Q: What does r2SCAN give for LiK2SbO4 (I-4)?
A: The energy above hull is 41 meV/atom, the cohesive energy is 3.94 eV/atom, the density is 3.47 g/cm³ and the formation energy with spin-orbit coupling is -1.790 eV/atom.

Q: What does r2SCAN+rVV10 give for TlBr2F (C2/m)?
A: The energy above hull is 43 meV/atom, the cohesive energy is 2.58 eV/atom, the density is 5.43 g/cm³ and the formation energy with spin-orbit coupling is -1.007 eV/atom.

Task: estimate the r2SCAN result for BaMgBe2B2O6F2 (P-3c1).
Answer: energy above hull 0.0 meV/atom, cohesive energy 6.21 eV/atom and density 3.97 g/cm³

Task: estimate the r2SCAN+U result for CoZnGeO4 (Cmcm).
Answer: energy above hull 66 meV/atom and density 5.61 g/cm³

Task: estimate the r2SCAN+rVV10 result for Ba2MgAsP (Cmc21).
Answer: energy above hull 1 meV/atom, cohesive energy 3.82 eV/atom and density 4.30 g/cm³

Q: What does r2SCAN+rVV10 give for PuSr2S4 (Pbam)?
A: The energy above hull is 12 meV/atom, the cohesive energy is 5.04 eV/atom, the density is 4.94 g/cm³ and the formation energy with spin-orbit coupling is -2.214 eV/atom.

Task: estimate the r2SCAN+rVV10 result for NaMgNpCl6 (P-31c).
Answer: energy above hull 65 meV/atom, cohesive energy 4.03 eV/atom, density 3.53 g/cm³ and formation energy with spin-orbit coupling -2.252 eV/atom

Q: What does r2SCAN give for InNbTe2O8 (Pca2_1)?
A: The energy above hull is 0.0 meV/atom, the cohesive energy is 4.80 eV/atom, the density is 6.10 g/cm³ and the formation energy with spin-orbit coupling is -1.780 eV/atom.

Task: estimate the r2SCAN result for V8K2O21 (C2/m).
Answer: energy above hull 6 meV/atom, cohesive energy 5.69 eV/atom and density 3.44 g/cm³

Task: estimate the r2SCAN+rVV10 result for LuRbSe2 (P6_3/mmc).
Answer: energy above hull 0.0 meV/atom, cohesive energy 4.68 eV/atom and density 6.02 g/cm³

Q: What does r2SCAN+rVV10 give for As2TeSeI2 (Pm)?
A: The energy above hull is 10 meV/atom, the cohesive energy is 2.52 eV/atom, the density is 5.35 g/cm³ and the formation energy with spin-orbit coupling is -0.139 eV/atom.

Q: What does r2SCAN give for SnGeP2O8 (C2/m)?
A: The energy above hull is 37 meV/atom, the cohesive energy is 5.11 eV/atom, the density is 4.31 g/cm³ and the formation energy with spin-orbit coupling is -2.052 eV/atom.

Q: What does r2SCAN give for PaHoSi2O8 (I-4m2) (remark: 4f levels left out)?
A: The energy above hull is 0.0 meV/atom and the density is 6.58 g/cm³.

Q: What does r2SCAN give for CsRhS2O8 (P-3)?
A: The energy above hull is 0.0 meV/atom, the cohesive energy is 4.39 eV/atom and the density is 3.97 g/cm³.

Task: estimate the r2SCAN+U result for Mn2Sr3O6 (R-3c).
Answer: energy above hull 4 meV/atom and density 5.33 g/cm³

Q: What does r2SCAN+rVV10 give for GaBaAs2 (C2/c)?
A: The energy above hull is 96 meV/atom, the cohesive energy is 3.66 eV/atom and the density is 5.37 g/cm³.

Task: estimate the r2SCAN+rVV10 result for PuCu2Br6 (P2_1/c).
Answer: energy above hull 23 meV/atom, cohesive energy 3.38 eV/atom, density 5.58 g/cm³ and formation energy with spin-orbit coupling -1.070 eV/atom

Task: estimate the r2SCAN result for TlCdN3O6 (R3).
Answer: energy above hull 106 meV/atom, cohesive energy 3.63 eV/atom, density 4.93 g/cm³ and formation energy with spin-orbit coupling -0.473 eV/atom

Task: estimate the r2SCAN+U result for PtCuSbO6 (C2/c).
Answer: energy above hull 99 meV/atom, density 7.77 g/cm³ and formation energy with spin-orbit coupling -0.972 eV/atom

Task: estimate the r2SCAN result for Zn2P2S7 (C2).
Answer: energy above hull 9 meV/atom, cohesive energy 3.26 eV/atom and density 2.90 g/cm³

Q: What does r2SCAN+rVV10 give for PbC4NH5S2 (P-1)?
A: The energy above hull is 156 meV/atom, the cohesive energy is 4.49 eV/atom, the density is 3.52 g/cm³ and the formation energy with spin-orbit coupling is -0.118 eV/atom.

In experiments on ZrCl4 (P2/c), the cohesive energy is 4.28 eV per atom (heats of formation) and the density is 2.8 g/cm³ (monoclinic).
Q: What does r2SCAN+rVV10 give for ZrCl4 (P2/c)?
A: The energy above hull is 0.0 meV/atom, the cohesive energy is 4.41 eV/atom and the density is 2.85 g/cm³.

Task: estimate the r2SCAN+rVV10 result for PuMnRbSe3 (P2_1/m).
Answer: energy above hull 21 meV/atom, cohesive energy 4.20 eV/atom, density 5.59 g/cm³ and formation energy with spin-orbit coupling -1.507 eV/atom

Q: What does r2SCAN+rVV10 give for RbTlSr2I6 (R3)?
A: The energy above hull is 53 meV/atom, the cohesive energy is 3.20 eV/atom, the density is 4.27 g/cm³ and the formation energy with spin-orbit coupling is -1.590 eV/atom.

Q: What does r2SCAN+rVV10 give for LiCs2As (Cmcm)?
A: The energy above hull is 0.0 meV/atom, the cohesive energy is 2.16 eV/atom and the density is 3.96 g/cm³.

Task: estimate the r2SCAN+rVV10 result for Rb5TlS4 (Pmmn).
Answer: energy above hull 51 meV/atom, cohesive energy 2.95 eV/atom, density 3.32 g/cm³ and formation energy with spin-orbit coupling -1.065 eV/atom

Q: What does r2SCAN+U give for PaCoO4 (P4/nbm)?
A: The energy above hull is 87 meV/atom, the density is 8.32 g/cm³ and the formation energy with spin-orbit coupling is -2.745 eV/atom.

Q: What does r2SCAN give for PbTl3Rb3O8 (R-3m)?
A: The energy above hull is 1 meV/atom, the cohesive energy is 3.39 eV/atom, the density is 7.51 g/cm³ and the formation energy with spin-orbit coupling is -1.087 eV/atom.

Q: What does r2SCAN+U give for NpTlRbF6 (P-31c)?
A: The energy above hull is 64 meV/atom and the density is 5.62 g/cm³.

Task: estimate the r2SCAN result for α-UCdO4.
Answer: energy above hull 17 meV/atom, cohesive energy 5.62 eV/atom, density 9.12 g/cm³ and formation energy with spin-orbit coupling -2.674 eV/atom

Task: estimate the r2SCAN result for UCu2Li2S4 (C2/m).
Answer: energy above hull 24 meV/atom, cohesive energy 4.33 eV/atom, density 5.00 g/cm³ and formation energy with spin-orbit coupling -1.192 eV/atom

Task: estimate the r2SCAN+rVV10 result for Cs2MgPuBr6 (Fm-3m).
Answer: energy above hull 28 meV/atom, cohesive energy 3.48 eV/atom, density 4.81 g/cm³ and formation energy with spin-orbit coupling -1.849 eV/atom